We ran r2SCAN meta-GGA on Au5Zn2Ga2 (C2/m) and found that its width of hyperbolic range is 0.00 eV and its mean interband ε2 from 800 to 2500 nm is 50.
When ordered SiTe0.5Se1.5 (Cm) is calculated with r²SCAN+rVV10, the elastic constant (C11) is 19.7 GPa, the elastic constant (C12) is 2.7 GPa, the elastic constant (C13) is 4.3 GPa, the elastic constant (C22) is 90.1 GPa, the elastic constant (C23) is 2.7 GPa and the elastic constant (C33) is 18.7 GPa.
We ran PET-OMat-S (machine-learned potential) on ordered GaAs0.25Sb0.75 (P3m1) (at the lattice parameters of In4AsSb3) and found that its lowest optical phonon at the zone centre (negative if imaginary) is 37.39 cm⁻¹.
We ran r²SCAN + spin-orbit coupling on electron carriers in BaLa2TiN4 (Cmcm) and found that its highest power factor over relaxation time (300 K) is 9.8 ×10¹⁰ W/(m K² s), its highest power factor over relaxation time (600 K) is 27 ×10¹⁰ W/(m K² s) and its highest power factor over relaxation time (900 K) is 43 ×10¹⁰ W/(m K² s).
When ordered Ca0.25Sr0.75S (P4/mmm) is calculated with DFT (PBEsol), the long-wavelength refractive index (mean over directions) is 2.221 and the birefringence (extraordinary less ordinary index) is 0.002.
When ordered BaSi0.5Ge0.5O3 (P2_1) is calculated with DFT-LDA, the computed band gap is 3.90 eV.
When rock-salt silver fluoride is calculated with B3LYP, the computed least direct gap is 3.33 eV. Experiment gives it a smallest direct gap of 4.63 eV (single crystal, direct transition at zone centre).
We ran r²SCAN+rVV10 with HSE06 band edges on a substitutional Cr impurity at the Bi site in bismuth triiodide (P-31m) (chemical potential limit: equilibrium with host decomposition phases) and found that its formation energy with Fermi level in mid gap is 0.27 eV.
We ran r2SCAN meta-GGA on Gd2Ti4O11 (C2/c) (at a temperature of 600 K) and found that its frequency below which heat is carried (50%) is 53 cm-1 and its frequency below which heat is carried (90%) is 282 cm-1.
We ran r2SCAN meta-GGA on LaY2Pt9 (R-3m) and found that its volume is 18.6 Å³ per atom.
When hole carriers in Cs4PbCl6 (R-3c) is calculated with HSE06 + spin-orbit coupling (remark: The holes are so heavy that they may hop rather than move in bands, which the calculation assumes), the Seebeck coefficient at 900 K (doping 1e+18 per cm³) is 760 μV/K, the Seebeck coefficient at 900 K (doping 1e+19 per cm³) is 562 μV/K, the Seebeck coefficient at 900 K (doping 1e+20 per cm³) is 362 μV/K and the Seebeck coefficient at 900 K (doping 1e+21 per cm³) is 150 μV/K.
We ran r²SCAN+rVV10 on SbNS (P21/c) (remark: has imaginary modes; without LO-TO splitting) and found that its top optical phonon is 2396 cm⁻¹.
We ran r2SCAN meta-GGA on Rh2MnSi (P4/mmm) and found that its field gradient Vzz (Rh) is -3.89 ×10²¹ V/m², its field gradient's asymmetry (Rh) is 0.27, its field gradient Vzz (Mn) is -2.93 ×10²¹ V/m², its field gradient's asymmetry (Mn) is 0.00, its quadrupole coupling size (Mn) is 23.4 MHz and its highest NQR line (Mn) is 7.02 MHz.
We ran DFT (PBEsol) on rock-salt titanium monoxide(311) surface (remark: perhaps lowered by a distortion) and found that its surface energy is 0.86 J/m².
When Bi2In4S9(001) surface (P2_1/m) (Bi-terminated, with S (out of InS2), S, InS (out of InS2) and In beneath) is calculated with r²SCAN+rVV10, the outer atoms move out from slab middle (Bi) is 0.35 Å.
When AlB2N2P (P3m1) is calculated with DFT (PBEsol), the energy of formation is -0.67 eV per atom.